DFT results

Crystal	Space group	Method	Result
ZrCuSi (zirconium copper silicide)	No. 62	r2SCAN	mean linear thermal expansion at 300 K 9.4 ppm/K; mean linear thermal expansion from 300 to 1000 K 10.2 ppm/K; fully quasi harmonic thermal expansion at 300 K 9.9 ppm/K; electrons part of thermal expansion 0.1 ppm/K; mean Gruneisen parameter at 300 K 1.76; thermal pressure at 300 K 4.3 MPa/K
MgCdTe$_{2}$ (magnesium cadmium telluride)	No. 160	r2SCAN+rVV10	mean linear thermal expansion at 300 K 4.9 ppm/K; mean linear thermal expansion from 300 to 1000 K 5.3 ppm/K; fully quasi harmonic thermal expansion at 300 K 5.0 ppm/K; mean Gruneisen parameter at 300 K 0.50; thermal pressure at 300 K 0.58 MPa/K; zero point swelling 0.35 % of volume
Ca$_{5}$Ga$_{2}$N$_{4}$ (calcium gallium nitride)	No. 64	r2SCAN	mean linear thermal expansion at 300 K 10.8 ppm/K; mean linear thermal expansion from 300 to 1000 K 12.1 ppm/K; fully quasi harmonic thermal expansion at 300 K 11.2 ppm/K; mean Gruneisen parameter at 300 K 1.16; thermal pressure at 300 K 2.4 MPa/K; zero point swelling 0.74 % of volume